Simulation summary

non-crystalline AlSiZrHfON (18.7 at.% Al, 9 at.% Si, 5.2 at.% Zr, 4.5 at.% Hf, 57 at.% O and 5.6 at.% N) by r2SCAN+rVV10 (remark: a learned potential made the glass) → mean Born charge (Al) 2.85 e, mean Born charge (Hf) 4.48 e, mean Born charge (N) -2.37 e, mean Born charge (O) -1.98 e, mean Born charge (Si) 3.30 e, mean Born charge (Zr) 4.51 e